| formula | symmetry | functional | result |
|---|---|---|---|
| ScSe3 | Cmcm | r²SCAN+rVV10 | unscreened Drude ħω_p 6.92 eV; minimum unscreened plasma energy over polarizations 0.48 eV; lowest-energy plasmon 19.48 eV; plasmonic quality factor −ε_1/ε_2 at 633 nm 1.6; solar energy absorption of an opaque layer 39 % |
| CaRh6Ge4 | #187 | r2SCAN meta-GGA | unscreened Drude ħω_p 3.20 eV; minimum unscreened plasma energy over polarizations 3.05 eV; lowest-energy plasmon 18.45 eV; solar energy absorption of an opaque layer 44 %; luminous transmittance T_lum for a 10 nm thin film 25 %; spectral width of the hyperbolic regime 0.00 eV |
| HfRh2Pt | P4/mmm | r2SCAN meta-GGA | unscreened Drude ħω_p 5.56 eV; lowest-energy plasmon 22.76 eV; solar energy absorption of an opaque layer 43 %; luminous transmittance T_lum for a 10 nm thin film 28 %; spectral width of the hyperbolic regime 0.00 eV; mean imaginary part of the interband dielectric function from 800 to 2500 nm 30 |
| Sr2Pd4GeBi3 | #115 | r2SCAN meta-GGA | unscreened Drude ħω_p 4.33 eV; minimum unscreened plasma energy over polarizations 2.76 eV; lowest-energy plasmon 11.04 eV; plasmonic quality factor −ε_1/ε_2 at 633 nm 1.0; solar energy absorption of an opaque layer 39 %; luminous transmittance T_lum for a 10 nm thin film 56 % |
| TaNbMn2 | #123 | r2SCAN meta-GGA | unscreened Drude ħω_p 4.88 eV; lowest-energy plasmon 22.07 eV; solar energy absorption of an opaque layer 42 %; luminous transmittance T_lum for a 10 nm thin film 9 %; spectral width of the hyperbolic regime 0.00 eV; mean imaginary part of the interband dielectric function from 800 to 2500 nm 13 |
| Mo2IrB2 | #127 | r2SCAN meta-GGA | unscreened Drude ħω_p 3.72 eV; minimum unscreened plasma energy over polarizations 2.64 eV; solar energy absorption of an opaque layer 42 %; luminous transmittance T_lum for a 10 nm thin film 15 %; spectral width of the hyperbolic regime 0.00 eV; mean imaginary part of the interband dielectric function from 800 to 2500 nm 42 |
| Sr2Zn3In | #69 | r2SCAN meta-GGA | unscreened Drude ħω_p 4.43 eV; minimum unscreened plasma energy over polarizations 3.51 eV; lowest-energy plasmon 2.86 eV; width of the transparency window above the plasmon 0.00 eV; plasmonic quality factor −ε_1/ε_2 at 633 nm 1.9; solar energy absorption of an opaque layer 31 % |
| Ba2AuZn6Ga | #12 | r2SCAN meta-GGA | unscreened Drude ħω_p 3.09 eV; minimum unscreened plasma energy over polarizations 2.64 eV; lowest-energy plasmon 10.42 eV; plasmonic quality factor −ε_1/ε_2 at 633 nm 0.30; solar energy absorption of an opaque layer 38 %; luminous transmittance T_lum for a 10 nm thin film 23 % |